formula; space group; functional; result
V2Ir3Ga; P4/mmm; r²SCAN; "field gradient Vzz (V) 0.78 ×10²¹ V/m²; field gradient's asymmetry (V) 0.58; quadrupole coupling size (V) 0.979 MHz; highest NQR line (V) 0.202 MHz; field gradient Vzz (Ga) -2.91 ×10²¹ V/m²; field gradient's asymmetry (Ga) 0.03"
LiGeVO5; P21/m; r²SCAN; "field gradient Vzz (Li) 0.24 ×10²¹ V/m²; field gradient's asymmetry (Li) 0.47; quadrupole coupling size (Li) 0.235 MHz; highest NQR line (Li) 0.122 MHz; field gradient Vzz (Ge) -3.52 ×10²¹ V/m²; field gradient's asymmetry (Ge) 0.81"
NiAl2Si2; Immm; r²SCAN; "field gradient Vzz (Ni) -0.85 ×10²¹ V/m²; field gradient's asymmetry (Ni) 0.30; quadrupole coupling size (Ni) 3.31 MHz; highest NQR line (Ni) 1.68 MHz; field gradient Vzz (Al) 2.20 ×10²¹ V/m²; field gradient's asymmetry (Al) 0.23"
SrScSi4; Pbam; r²SCAN; "field gradient Vzz (Sr) 0.46 ×10²¹ V/m²; field gradient's asymmetry (Sr) 0.02; quadrupole coupling size (Sr) 3.39 MHz; highest NQR line (Sr) 0.565 MHz; field gradient Vzz (Sc) -0.81 ×10²¹ V/m²; field gradient's asymmetry (Sc) 0.11"
RhPt6Cu2; P42/mnm; r²SCAN; "field gradient Vzz (Rh) -3.51 ×10²¹ V/m²; field gradient's asymmetry (Rh) 0.50; field gradient Vzz (Cu) -0.19 ×10²¹ V/m²; field gradient's asymmetry (Cu) 0.21; quadrupole coupling size (Cu) 1.01 MHz; highest NQR line (Cu) 0.509 MHz"
Na2Pb3ZrS6; C2/m; r²SCAN; "field gradient Vzz (Na) 0.32 ×10²¹ V/m²; field gradient's asymmetry (Na) 0.92; quadrupole coupling size (Na) 0.795 MHz; highest NQR line (Na) 0.450 MHz; field gradient Vzz (Zr) 5.03 ×10²¹ V/m²; field gradient's asymmetry (Zr) 0.09"
W2Rh; I4/mmm; r²SCAN; "field gradient Vzz (W) -4.23 ×10²¹ V/m²; field gradient's asymmetry (W) 0.00; field gradient Vzz (Rh) -3.22 ×10²¹ V/m²; field gradient's asymmetry (Rh) 0.00"
Ag2PdCr2S6; C2/m; r²SCAN; "field gradient Vzz (Ag) -20.2 ×10²¹ V/m²; field gradient's asymmetry (Ag) 0.07; field gradient Vzz (Cr) 1.98 ×10²¹ V/m²; field gradient's asymmetry (Cr) 0.02; quadrupole coupling size (Cr) 7.19 MHz; highest NQR line (Cr) 3.60 MHz"